InSb-IV (Cmcm, No. 63) by Eliashberg theory (on r²SCAN's linear response, with PBEsol's spin-orbit correction) → Sommerfeld coefficient γ (r2SCAN, SOC-corrected where applicable) 3.54 mJ/(mol K²), anisotropic Eliashberg T_c (r2SCAN, with any spin-orbit correction) 4.0 K, λ_ep 0.93, superconducting critical temperature T_c from the isotropic Eliashberg equations 3.9 K, relative spread of the superconducting gap over the Fermi surface (r2SCAN, with any SOC correction) 23 %, clean-limit London penetration depth (r2SCAN, with any spin-orbit correction) 44 nm; vs measured: InSb (like A5): superconducting temperature = 4.8 K (metastable, quenched from 170 kbar into liquid nitrogen)
half-Heusler ScPtSb by GW (G₀W₀@r²SCAN) → calculated E_gap 0.8 eV
P4/mmm TiAl(101) on P63/mmc Ru(0001) by r²SCAN+rVV10 → work of interfacial separation 5.02 J/m2, shortest film–substrate distance 2.36 angstrom, junction contact potential -0.72 eV
LiLa2MoO6 (P2_1/c, No. 14) by r²SCAN+U → hull distance 0.0 meV/atom, ρ 6.27 g/cc
CsCrV2O7 (P2/c, No. 13) by HSE06 → max. abs. magnetic moment per Cr atom (within atomic spheres) 2.41 Bohr magnetons
SrY3Ru (Pmma, No. 51) by r2SCAN → volume per atom 33 Å^3/atom
Sb2AsSe2 (C2/m) by HSE06 with spin–orbit coupling → undoped Seebeck coefficient at 300 K in the density-of-states scattering model -137 μV/K, undoped Seebeck coefficient at 600 K in the density-of-states scattering model -65 μV/K, undoped Seebeck coefficient at 900 K in the density-of-states scattering model -53 μV/K
Sr2Pd2Ag (Immm, No. 71) by PBEsol → elastic Debye temperature θ_D 217.3 K
β-W by r2SCAN → vibrational free energy F_vib at T = 50 K 29 meV/atom, vibrational free energy F_vib at T = 100 K 25 meV/atom, vibrational free energy F_vib at T = 200 K 6 meV/atom, vibrational free energy F_vib at T = 298 K -23 meV/atom, vibrational free energy F_vib at T = 600 K -159 meV/atom, vibrational free energy F_vib at T = 1000 K -397 meV/atom
Mg2CdTe3 (Cc), holes by r²SCAN with spin–orbit coupling → S at carrier concentration 1e+18 cm⁻³ and T = 600 K 622 μV/K, S at carrier concentration 1e+19 cm⁻³ and T = 600 K 425 μV/K, S at carrier concentration 1e+20 cm⁻³ and T = 600 K 234 μV/K, S at carrier concentration 1e+21 cm⁻³ and T = 600 K 82 μV/K
m-HfO2, O vacancy defect complexed with an O vacancy defect by HSE06 → pairing energy for Fermi level at the host's own trapped hole's level (energy cost of separating the pair) -0.88 eV, pairing energy for Fermi level in the middle of the gap (energy cost of separating the pair) -0.88 eV, pairing energy for Fermi level at the conduction band minimum (energy cost of separating the pair) 0.48 eV, pairing energy for neutral defects (energy cost of separating the pair) 0.07 eV
Zn5Se3STe (Cm, No. 8) by HSE06 → calculated minimum direct band gap 1.998 eV
cubic Sc2O3 (Ia-3, No. 206), N-on-O substitution complexed with a N-on-O substitution by r2SCAN → E_rel (lowest found at r = 3.64 Å, q = -2, zero at the nearest pair) -0.01 eV, E_rel (lowest found at r = 3.99 Å, q = -2, zero at the nearest pair) 0.02 eV, E_rel (lowest found at r = 4.2 Å, q = -2, zero at the nearest pair) 0.01 eV, E_rel (lowest found at r = 4.24 Å, q = -2, zero at the nearest pair) 0.04 eV, E_rel (lowest found at r = 4.34 Å, q = -2, zero at the nearest pair) -0.08 eV, E_rel (lowest found at r = 4.48 Å, q = -2, zero at the nearest pair) -0.10 eV
HgCdTe2 (Pmn2_1, No. 31) by HSE06 with spin–orbit coupling → S_undoped(300 K) -620 μV/K, S_undoped(600 K) -320 μV/K, S_undoped(900 K) -215 μV/K
CaMg14NiO16 (Pmmm, No. 47), 600 K by r²SCAN+U → lattice contribution to the thermal conductivity along a within one grain of size 100 nm 7.0 W/(m K), intragrain lattice thermal conductivity along b for a grain size of 100 nm 6.6 W/(m K), grain-interior phonon thermal conductivity parallel to c at 100 nm grain size 6.7 W/(m K)
LaPtGe2Sn (I4mm, No. 107) by PET-OMat-S (machine-learned potential) (remark: without LO-TO splitting) → highest Γ-point phonon frequency 207 cm⁻¹